Q: What does r2SCAN meta-GGA give for AuPd2Zn3 (space group P4/mmm)?
A: The calculated Eg is 0.0 eV.

Task: estimate the HSE06 hybrid DFT result for K3Ba2PaS6 (space group C2/m).
Answer: calculated Eg 3.3 eV

Task: estimate the optB88-vdW result for Mo2ReSSe5 (space group Cm).
Answer: calculated Eg 0.0 eV

Q: What does optB86b-vdW give for CaO4Se (space group I41/a)?
A: The calculated Eg is 3.4 eV.

Q: What does r2SCAN+U give for Cu2Ge3O8 (space group C2/m)?
A: The calculated Eg is 2.1 eV.

Task: estimate the sX-LDA result for AgAuCaGeS4 (space group C2).
Answer: calculated Eg 1.4 eV

Q: What does HSE06 hybrid DFT give for the (001) facet of Ir2Rh (space group Immm) (12.1 Å film)?
A: The calculated Eg is 0.0 eV.

Q: What does HSE06 hybrid DFT give for GeSiF6 (space group Fmmm)?
A: The calculated Eg is 5.9 eV.